We ran r2SCAN on V2WAl [P42/mmc] and found that its calculated bandgap is 0.00 eV. We ran HSE06 on rhombohedral F12Fr2NaRh3 [R-3m] and found that its calculated bandgap is 3.33 eV. We ran HSE06 on orthorhombic AgHgIS [Pmma] (biaxially strained by +2.4% in the (001) plane, cell otherwise fixed) and found that its calculated bandgap is 2.29 eV. When tetragonal Mo4NiV5 [P4/mmm] is calculated with r2SCAN, the calculated bandgap is 0.00 eV. We ran DD-r2SCANH on MgS [F-43m] (on the r2SCAN structure) and found that its calculated bandgap is 5.69 eV. When monoclinic ordered Sr0.5Ca1.5CuO3 [Cm] is calculated with HSE06, the calculated bandgap is 3.21 eV. We ran HSE06 on monoclinic titanium(IV) sulfite [P21/c] and found that its calculated bandgap is 3.23 eV. We ran r2SCAN on hexagonal Gd5P12Ru19 [P-62m] and found that its calculated bandgap is 0.00 eV. When cubic Cu7Pb [Fm-3m] is calculated with rSCAN, the calculated bandgap is 0.00 eV. When AlS [P63/mmc] (at 3 GPa) is calculated with HSE06+D3, the calculated bandgap is 2.12 eV. When tetragonal Co2Ir [I4/mcm] is calculated with MS-PBEl, the calculated bandgap is 0.00 eV. When tetragonal Br7Cs2KMn2 [I4/mmm] is calculated with HSE06, the calculated bandgap is 4.47 eV. When Rb2K3WO6 [C2/m] is calculated with HSE06, the calculated bandgap is 0.69 eV. We ran HSE06+D3 on RbBO2 [R-3c] and found that its calculated bandgap is 5.85 eV. We ran HSE06 on tetragonal bismuth oxyselenide [I4/mmm] (under 2.5 GPa pressure) and found that its calculated bandgap is 1.24 eV. When monoclinic NiPdSn2Zr2 [Pm] is calculated with HSE06, the calculated bandgap is 0.41 eV.